Simulation summary

## Sr2CaMg3 (P4/mmm)
r2SCAN results
Ca NQCC (absolute value): 0.622 MHz
highest Ca NQR frequency: 0.133 MHz

## orthorhombic N6 W1 Zr3 (Cmc2_1), for T = 600 K
r2SCAN results
κ_ph: 3.5 W m⁻¹ K⁻¹
lattice thermal conductivity without isotope scattering: 3.5 W m⁻¹ K⁻¹
κ_ph with boundary scattering for 100 nm grains: 2.8 W m⁻¹ K⁻¹
phonon thermal diffusivity: 1.2 mm²/s
C_V/V: 3.02 MJ/(m³ K)
heat-capacity-weighted relative anharmonic linewidth (% of phonon frequency): 3.7

## Ti2CoCu (Fm-3m)
r2SCAN results
average Co spin magnetic moment within the atomic sphere: 1.56 Bohr magnetons

## tetragonal Al1 Ni2 Zr2 (P4/mbm)
r2SCAN results
density of electronic states at ε_F: 0.60 per eV per atom

## CsRuSe2 (C2/c)
r2SCAN results
E_f: -0.73 eV per atom

## tetragonal Li4 O5 Ta1 (I4/m)
r2SCAN results
Fermi-level DOS including spin-orbit effects: 0.21 per eV per atom
cohesive energy with SOC: 5.18 eV per atom

## GeO2 (P42/mnm), Li migration by the interstitial mechanism, rutile, charge +1
r2SCAN results
migration energy (E_m) parallel to [0 0 1]: 0.00 eV
upper bound on the 3D migration barrier: 2.46 eV

## hexagonal Ba4 F14 Zn3 (P-62m)
r2SCAN results
cell volume per atom: 15.4 Å³ per atom

## monoclinic O2 Sb1 Tl1 (C2/c)
r²SCAN+rVV10 results
m_n* at 9° to the bc-plane normal: 0.26 mₑ
electron effective mass in a direction tilted 9 degrees from the c axis: 0.47 mₑ
electron m* (∥ b): 0.50 mₑ

## tetragonal Ir2 Nb1 (I4/mmm)
BLYP results
remark: without LO-TO splitting
ω_max(Γ): 152 cm-1

## tetragonal Ba1 Cu2 Eu1 F2 Te2 (P4mm)
r2SCAN results
ab-plane effective electron mass: 0.27 mₑ
electron effective mass along the c axis: 1.5 mₑ

## 2H-AgCoO2, Ag-site Dy, optimal growth conditions for forming the defect
r²SCAN with HSE06 band edges results
remark: further charges may be stable
ΔH_f (E_F = E_VBM + E_g/2): 4.90 eV

## hexagonal Ba1 Cu2 Ga3 (P6/mmm)
r2SCAN results
perceptual lightness L*: 85
redness (a*): -1
colour coordinate b*: 10
chroma C*: 10

## orthorhombic O6 Sb1 Tl1 W1 (Ima2)
r²SCAN shifted to the HSE06 gap results
photon energy hν at the 1 per micron onset of direct absorption: 4.37 eV
computed offset of the absorption onset above the band gap: 0.19 eV
photon energy hν at the 10 per micron onset of direct absorption: 4.49 eV
direct-transition absorption coefficient α(589 nm): 0.00 per μm
photovoltaic efficiency limit of a 0.5 μm film from direct optical transitions: 0.0 %

## rhombohedral Cd4 K1 P3 (R-3m)
r²SCAN shifted to the HSE06 gap results
long-wavelength index of refraction: 3.22
high-frequency dielectric constant: 10.4
RI at 589 nm: 4.07
Δn (long-wavelength limit): 0.323
optical birefringence at 589 nm: 0.115
photon energy hν at the 1 per micron onset of direct absorption: 0.69 eV

## monoclinic Ac2 K3 O6 Tl1 (C2/m)
r2SCAN results
computed band gap: 1.92 eV

## CdPtAgAu5 (Immm)
PBEsol results
compression modulus: 167 GPa

## rhombohedral Al1 As3 Bi1 Ga3 (R3m)
PET-MAD-S 1.6 (machine-learned potential) results
remark: metallic, and in good metals electrons carry most of the heat; the lattice part leaves out scattering by electrons, so may be too high
lowest zone-center optical phonon frequency (negative if imaginary): 39.74 cm-1
direction-averaged lattice contribution to the thermal conductivity at 300 K: 13.94 W m⁻¹ K⁻¹
κ_ph(300 K) perpendicular to the c axis: 17.85 W m⁻¹ K⁻¹
lattice contribution to the c-axis thermal conductivity at 300 K: 6.108 W m⁻¹ K⁻¹
average lattice thermal conductivity of the isotopically pure crystal at 300 K: 14.12 W m⁻¹ K⁻¹

## monoclinic Cl6 Cs1 Na1 V1 (C2)
r²SCAN+U+rVV10 results
cell volume per atom: 32.0 Å³ per atom

## P-3m1 La2O2S(0001) on Pnma SnSe(100)
r²SCAN+rVV10 results
ideal work of separation (W_sep): 0.482 J m-2
shortest interatomic distance across the interface: 2.25 angstrom
interfacial dipole: -0.765 eV

## BaAl2Sn2 (P4/nmm)
r2SCAN results
Fermi-level DOS including spin-orbit effects: 0.34 per eV per atom

## La3SbO3 (C2/m)
r2SCAN results
elastic tensor component C46: 1.5 GPa

## orthorhombic Al5 Ir6 Mg1 (Immm)
r2SCAN results
E_f: -0.99 eV per atom

## monoclinic C17H15BrO (C2)
r²SCAN+rVV10 results
elastic tensor component C46: -1.4 GPa

## trigonal Ni1 O6 Sn1 Te1 (P-31c)
r²SCAN+U results
paramagnetic Curie temperature θ_p: -3.6 K

## monoclinic C11H8N4 (P2_1/m)
r²SCAN+rVV10 results
electron m* (∥ b): 0.74 mₑ
electron effective mass at 25° from [10−1]: 2.1 mₑ
electron effective mass at 20° from [101]: 2.7 mₑ

## rhombohedral silicon oxide phosphate (R-3)
r2SCAN results
mean α_L (100 K): 1.0 ×10⁻⁶ K⁻¹
mean α_L (200 K): 2.7 ×10⁻⁶ K⁻¹
mean α_L (300 K): 4.0 ×10⁻⁶ K⁻¹
mean α_L (400 K): 4.8 ×10⁻⁶ K⁻¹
mean α_L (500 K): 5.4 ×10⁻⁶ K⁻¹
mean α_L (700 K): 6.0 ×10⁻⁶ K⁻¹

## monoclinic Ca1 O3 P1 (P2_1/c), for T = 600 K
r2SCAN results
frequency at 50% cumulative lattice thermal conductivity for 100 nm grains: 61 cm-1
frequency at 90% cumulative lattice thermal conductivity for 100 nm grains: 193 cm-1

## orthorhombic Mo1 Nb1 Re1 Se8 W1 (Pmm2), biaxial ε_∥ = -0.75%, (010) plane
HSE06+D3(BJ) results
D(E) averaged from about 0.4 eV below to about 0.4 eV above E_F: 0.286 states/eV per atom
energy relative to the unstrained structure: 1.333 meV per atom
average of the two in-plane principal stresses (tension taken as positive): -1.577 GPa

## rhombohedral O3 Ti1 V1 (R3c)
HSE06 results
remark: not the ground state
net magnetic moment μ: 0.60 μB/atom

## Ir2Al3 (I4/mmm)
vdW-DF-cx results
net magnetic moment μ: 0.00 μB/atom

## monoclinic iron monosilicide (P2_1/c), [100] axis strained uniaxially by +0.8%
r2SCAN results
D(E) averaged from about 0.2 eV below to about 0.2 eV above E_F: 0.507 states/eV per atom
DOS spin polarization near E_F: -81.47 %
maximum atom-resolved spin moment: 1.120 Bohr magnetons
energy relative to the unstrained structure: 0.823 meV per atom
uniaxial tensile stress (negative in compression): 2.993 GPa